Computed values

When a Ge5Si(010) slab (space group P21/m) (8.0 Å film, hydrogen-capped) is calculated with r²SCAN+SOC, the excess energy per unit surface area vs. the bulk and free H2 molecules is 0.290 J m⁻².